Calculated properties

At the r²SCAN+rVV10 with HSE06 band edges level, a film of Al(100) [Fm-3m] on SrBi2Ta2O9(100) [Cmc21] (remark: this method failed a lab check: a barrier's change between two metals on one substrate) shows a φBn of 0.115 eV and a φBp of 3.62 eV.

According to r²SCAN, NaMg4V3O12 (I-42d) has a ΔEf of -2.80 eV atom⁻¹.

At the r²SCAN+U level, Cu2NiF9 (C2) shows an elastic stiffness C44 of 68.1 GPa, an elastic stiffness C55 of 89.4 GPa, an elastic stiffness C66 of 49.1 GPa, an elastic stiffness C15 of 33.5 GPa, an elastic stiffness C25 of -41.8 GPa and an elastic stiffness C35 of -2.3 GPa.

At the r²SCAN level, NiPtAu2 (R3m) shows a DOS at the Fermi level of 0.42 per eV per atom.

According to r²SCAN with spin–orbit coupling, electron transport in YScO3 (yttrium scandate) (Imma) has a Seebeck coefficient (1e+18 cm⁻³ doping, 900 K) of -640 μV K⁻¹, a Seebeck coefficient (1e+19 cm⁻³ doping, 900 K) of -443 μV K⁻¹, a Seebeck coefficient (1e+20 cm⁻³ doping, 900 K) of -257 μV K⁻¹ and a Seebeck coefficient (1e+21 cm⁻³ doping, 900 K) of -130 μV K⁻¹.

At the r²SCAN with HSE06 band edges level, a V_O center in Sr2Ge3O8 (C2/m) (8j site at (0.09, 0.22, 0.88), most favorable growth conditions for the defect) (remark: further charges may be stable) shows a defect formation energy of the +2 charge state for EF at the valence band edge of -4.08 eV, a defect formation energy of the +1 charge state for EF at the valence band edge of -0.98 eV and a defect formation energy of the 0 charge state for EF at the valence band edge of 1.44 eV.

At the r²SCAN+rVV10 level, SnTeS4 (P2/m) shows an elastic stiffness C46 of -4.2 GPa.

At the r²SCAN level, Hf4MnRu3 (Pmmm) shows an average volume per atom of 16.5 Å³/atom.